DFT results

With PBE, we obtain for NaClO4 in P3121 a unit cell volume of 265.0 Å³ and a number of formula units Z of 3.

Calculations on ZrMoN2 in P312 with r2SCAN-L yield a conventional cell volume of 134.3 Å³, a number of formula units Z of 3 and a volume per atom of 11.19 Å³.

Calculations on rhombohedral BiAlO3 in R3c with MACE-MPA-0 (machine-learned potential) yield a volume of the conventional unit cell (hexagonal axes) of 348.5 Å³, a number of formula units Z of 6 and a volume per atom of 11.62 Å³.

Calculations on Sb2Te5 in C2/m with LDA yield a unit cell volume (14 atoms) of 483.0 Å³.

With MACE-MPA-0+D3(BJ) (machine-learned potential), we obtain for AgCoSeS in Cm a unit cell volume of 424.4 Å³ and a number of atoms in the cell of 24.

With SOGGA11, we obtain for BaMgIn3Ga in P3m1 a cell volume of 182.7 Å³ and a number of atoms in the cell of 6.

Calculations on PdAu in R-3m with MACE-MPA-0 (machine-learned potential) yield a conventional cell volume (hexagonal axes) of 99.97 Å³ and a number of formula units Z of 3.

With r2SCAN, we obtain for ZrNiGe2 in P4/nmm a unit cell volume (Z = 2) of 129.2 Å³.

With PBEsol, we obtain for Pb2Si in Fm-3m a cell volume V of 342.7 Å³ and a number of atoms in the cell of 12.

Calculations on LuIr3Sn2 in P6mm with r2SCAN yield a unit-cell volume of 119.3 Å³, a number of atoms in the cell of 6 and a volume per atom of 19.88 Å³.

With LDA, we obtain for InGaAsSb in R3m a cell volume V (hexagonal axes) of 331.5 Å³ and a number of formula units Z of 3.

With r2SCAN+SOC, we obtain for MgLaAgSi2 in F222 a volume of the conventional unit cell of 408.0 Å³, a number of formula units Z of 4 and a volume per atom of 20.40 Å³.